Formula, Symmetry, Case, Functional, Remark, Result
Ba2 Cr1 S6 Ta1, "R-3m, rhombohedral", -, r2SCAN meta-GGA, has imaginary modes; without LO-TO splitting, maximum zone-center phonon frequency (no LO-TO splitting) 449 cm-1
"P-4m2 Ga2AsP(112) [zincblende (110)] on I-42d CuInS2(110), fit 2", -, -, r²SCAN+rVV10, -, work of separation 1.55 J m-2; shortest interfacial contact distance 2.24 Å; interface dipole barrier -0.0690 eV
tetragonal YSi2 (001) deposited on ilmenite-type CaSnO3 (0001), -, -, r²SCAN+rVV10, this method failed a lab check: work of separation, work of separation 0.66 J m-2
β-NaFeO2-type LiInSe2, -, -, r²SCAN+rVV10, -, rms vibrational amplitude of Li in the a direction at 298 K 0.161 Å; u_rms(Li) along b at 298 K 0.158 Å; root-mean-square displacement of lithium along the c axis at 298 K 0.162 Å; rms vibrational amplitude of In in the a direction at 298 K 0.126 Å; u_rms(In) along b at 298 K 0.129 Å; root-mean-square displacement of indium along the c axis at 298 K 0.127 Å
C6 Fe1 N6 Pb2, "P-3, trigonal", -, r²SCAN+rVV10, -, modulus of elasticity in shear 16.7 GPa; Young's modulus E 41.4 GPa; Poisson's ratio ν 0.24; ρ_calc 4.50 g/cm^3; bulk modulus B 20.4 GPa; universal anisotropic index 4.5
N12 P6 Se1 Zn4, "I-43m, cubic", "(100)-oriented surface, terminated by 2 N, with P4Se beneath, from the bulk band edges", HSE06 hybrid DFT, -, E_vac − E_VBM 8.35 eV
Au3 Rb1 Tl4, "P4/mmm, tetragonal", -, r2SCAN meta-GGA, -, "plasma energy 4.84 eV; r.m.s. Fermi speed 7.98 ×10⁵ m/s; ρλ 17.7 ×10⁻¹⁶ Ω m²; ω_p,min 3.66 eV; largest principal plasma frequency 5.33 eV; ρλ product along the best axis 14.8 ×10⁻¹⁶ Ω m²"
Al3 Au2 Zn1, "P4/mmm, tetragonal", -, PET-OMAD-S (machine-learned potential), -, lowest zone-centre optic mode frequency (negative when imaginary) 42.99 cm-1
Y4Rh2Zn5, P2/m, -, r2SCAN meta-GGA, -, elastic modulus c46 -0.2 GPa
B1 Be2 F1 O3, "R-3c, rhombohedral", -, r2SCAN meta-GGA, -, principal EFG component V_zz at the F site 11.2 ×10²¹ V/m²; EFG asymmetry parameter η at the F site 0.00
P4/nmm TmOI(001) on Pmc21 ScAlN2(010) [wurtzite (10-10)], -, -, r²SCAN+rVV10, -, work of separation 0.40 J m-2; shortest interfacial contact distance 3.14 Å; interface dipole barrier -0.42 eV
Cr1 Ni1 O3, "P-1, triclinic", -, r²SCAN+U shifted to the HSE06 gap, -, computed blueshift of the absorption onset from the bandgap 0.08 eV; photon energy at which the direct absorption coefficient reaches 10 μm⁻¹ 2.13 eV; theoretical maximum power conversion efficiency of a 0.5 μm thick solar cell from direct absorption 20.1 %
Mg1 Sb2 Sn1, "I-42d, tetragonal", -, r2SCAN meta-GGA, -, elastic tensor component C13 32.93 GPa; elastic tensor component C33 56.62 GPa; elastic tensor component C44 25.33 GPa; ν (Hill average) 0.303; longitudinal wave velocity of the polycrystalline aggregate 3.771 km/s; transverse acoustic velocity v_T in polycrystalline form 2.006 km/s
Co1 In3 Tm8, "P63mc, hexagonal", -, r2SCAN meta-GGA, -, ⟨V_Bader⟩(Tm) 19.8 Å^3; ⟨V_Bader⟩(Co) 31.0 Å^3; ⟨V_Bader⟩(In) 39.4 Å^3
Ag1 Al4 Cu2 Ir1, "P3m1, trigonal", uniaxial strain ∥ [0001]: +1.6%, MACE-MPA-0 (machine-learned potential), -, mean atomic volume 15.4 Å³/atom
C2 La1 Ru1, "Amm2, orthorhombic", -, r2SCAN meta-GGA, -, incompressibility 155 GPa
ThRhGa, P-62m, -, r2SCAN meta-GGA, -, mean onsite force constant of the thorium atoms 117 N/m; mean onsite force constant of the rhodium atoms 81 N/m; mean onsite force constant of the gallium atoms 92 N/m
Cd1 Cl12 Cs4 Sc2, "R-3m, rhombohedral", +3.38% [11-20]/[1-100] shear strain, DFT (PBEsol), doubtful, conduction-band effective mass 1.86 mₑ
Zr3Tl on amorphous SiO2, -, -, r²SCAN with HSE06 band edges, a learned potential made the glass; doubtful, p-SBH 5.311 eV
Cu6InAl, Pmm2, -, r2SCAN meta-GGA, -, principal EFG component V_zz at the In site -0.79 ×10²¹ V/m²; EFG asymmetry parameter η at the In site 0.65; abs(C_Q) for In 14.8 MHz; max. NQR freq. (In) 2.38 MHz; principal EFG component V_zz at the Al site 0.44 ×10²¹ V/m²; EFG asymmetry parameter η at the Al site 0.28
Co1 Cr2 O24 P6 Ti3, "P1, triclinic", -, r²SCAN+U, -, net spin moment 0.31 μ_B/atom
C1 Mn2 P2 Sr2, "C2/m, monoclinic", -, r2SCAN meta-GGA, -, N(E) within ~0.2 eV of E_F 0.606 states/eV per atom
Ca3 In2 Sn3, "Cmcm, orthorhombic", -, r2SCAN meta-GGA, -, interband imaginary permittivity ε″ at 3 eV 14; interband imaginary permittivity ε″ at 5 eV 4.9
Ca1 F7 Fe2 Li1, "Imma, orthorhombic", -, PBE+U, -, net spin moment 0.00 μ_B/atom
Ca5 Co2 O12 Sc2, "C2, monoclinic", -, r²SCAN+U, -, logarithmic volume derivative of the magnetic moment 0.90; bulk modulus B 113 GPa
In2Te5, C2/m, -, r²SCAN and r²SCAN+rVV10, -, high-frequency dielectric constant ε_∞ 12.1; ionic contribution to the dielectric constant 42.6; refractive index 3.48; optical anisotropy Δn 1.067; reflectivity below the band gap 0.307; electronic polarizability 45.6 Å³ per formula unit
Cu2 Ga2 Se3 Te1, "C2, monoclinic", -, r2SCAN meta-GGA, -, electron m* at 11° relative to the a axis 0.085 mₑ; electron effective mass m_e* along the b direction 0.089 mₑ; effective mass of electrons at an angle of 11° to the normal of the ab plane 0.096 mₑ
Gd1 K1 Na1 O5 Ta1, "P4/nmm, tetragonal", -, r2SCAN meta-GGA, -, incompressibility 87 GPa
Ba1 Ca5 Sr1, "C2/c, monoclinic", -, r2SCAN meta-GGA, -, formation enthalpy 0.06 eV atom⁻¹
Au6 Ga1 Mg1, "P4/mmm, tetragonal", -, r2SCAN meta-GGA, -, density of states at the Fermi energy 0.36 per eV per atom
Ti2ZnN, P63/mmc, "+2.4% uniaxial strain along [1-100], other dimensions held", DFT (PBEsol), -, lowest zone-centre optic mode frequency (negative when imaginary) 81.27 cm-1
Si3O6I, C2/m, "gap: G0W0, wavelength: 589, thickness: 500", r2SCAN meta-GGA, -, computed E_P at the smallest direct gap 0.05 eV